First-principles data

| crystal | space group | case | method | refractive index n at 589 nm with electron-hole interaction |
|---|---|---|---|---|
| GeSi5C6 | P3m1 | with the lattice vectors of SnSi5C6 | G0W0+BSE | 2.666 |